Calculated properties

crystal	space group	theory	remark	result
TaMoSi	Pnma	r2SCAN meta-GGA	-	cell volume (Z = 4) 184.5 Å³
CoBC	P-6m2	MACE-MPA-0 (machine-learned potential)	-	unit cell volume (Z = 1) 22.14 Å³
Ti4Nb4Re4Hg3	I4/mmm	r2SCAN meta-GGA	-	volume of the unit cell (30 atoms) 515.7 Å³
SmAlGe	I41md	r2SCAN meta-GGA	-	conventional cell volume (12 atoms) 259.2 Å³
La2Mn3FeSi4	P-4m2	r2SCAN meta-GGA	-	volume of the conventional unit cell 179.4 Å³; number of atoms in the cell 10
Zr5Te4	I4/m	DFT (PBEsol)	-	conventional cell volume (18 atoms) 438.7 Å³
NaNiAlF6	P321	PBE+U	-	unit cell volume 312.1 Å³; number of formula units Z 3
ThAu2Al2	P4/nmm	r2SCAN meta-GGA	-	cell volume 201.3 Å³; number of atoms in the cell 10; volume per atom 20.13 Å³
MnGaAl2	I4/mmm	HSE06 hybrid DFT	doubtful	volume of the unit cell (Z = 2) 127.7 Å³; volume per atom 15.97 Å³
Rb2BaLaF8	I-4m2	r2SCAN meta-GGA	-	volume of the unit cell (24 atoms) 477.8 Å³
Tl2IrBr5	P4/mmm	DFT-LDA	-	cell volume (Z = 1) 237.1 Å³
Ti3SnO8	C222	rigid-ion Morse (force field)	-	conventional cell volume (Z = 2) 284.8 Å³
YRh2PdGa4	R-3m	PET-MAD-S 1.6 (machine-learned potential)	-	cell volume (hexagonal axes) 394.5 Å³; number of atoms in the cell 24
NiAu4S3	Pm	r2SCAN+rVV10	-	unit cell volume (Z = 10) 1418 Å³
In2Ga2AlP5	C222	r2SCAN meta-GGA	-	volume of the unit cell 895.6 Å³; number of formula units Z 4
SrLaSn8	Amm2	DFT (PBE)	-	conventional cell volume 590.9 Å³; number of atoms in the cell 20
CaY2SnTe2	P-3m1	r2SCAN meta-GGA	-	unit cell volume (Z = 1) 186.1 Å³
PtGe	P3m1	vdW-DF3-opt1	-	volume of the unit cell (Z = 3) 111.7 Å³
VInF3	Pm-3m	r2SCAN meta-GGA	-	cell volume V 72.80 Å³; number of formula units Z 1; volume per atom 14.56 Å³
CsMgBr3	P63/mmc	DFT (PBEsol)	-	cell volume (Z = 2) 319.3 Å³
Zr2GeSiO8	Pmmm	DFT (PBE)	-	cell volume V (12 atoms) 134.8 Å³; volume per atom 11.24 Å³
Co2Pt2Cu5	Imm2	MACE-MPA-0 (machine-learned potential)	-	unit cell volume (Z = 2) 228.8 Å³; volume per atom 12.71 Å³
Mo2PtPd3	Pmm2	optB88-vdW	-	volume of the conventional unit cell 91.17 Å³; number of atoms in the cell 6; volume per atom 15.19 Å³
As2Se3	C2/m	r2SCAN+D3(BJ)	-	unit-cell volume 479.7 Å³; number of formula units Z 4; volume per atom 23.98 Å³
CoTa2	Fm-3m	RPBE	-	unit cell volume 212.9 Å³; number of formula units Z 4; volume per atom 17.74 Å³
Ta2Ga3	P4/m	DFT (PBE)	-	unit-cell volume 165.7 Å³; number of atoms in the cell 10; volume per atom 16.57 Å³
Zr2CN	R-3m	r2SCAN meta-GGA	-	unit cell volume (hexagonal axes) 150.8 Å³; number of formula units Z 3
Sr3Ta2TiO9	P-3m1	PBEsol+D3(BJ)-ATM	-	volume of the conventional unit cell (Z = 1) 186.3 Å³
SrCd2Si2	P-3m1	r2SCAN meta-GGA	-	unit cell volume 127.1 Å³; number of atoms in the cell 5; volume per atom 25.41 Å³
TaTcIrAl	F-43m	PET-OMat-S (machine-learned potential)	-	unit cell volume (Z = 4) 241.6 Å³
Hg7S6Se	Imm2	DFT-LDA	-	cell volume 706.5 Å³; number of formula units Z 2
Nb2O5	Pnma	PET-OMat-S (machine-learned potential)	-	volume of the conventional unit cell (28 atoms) 416.1 Å³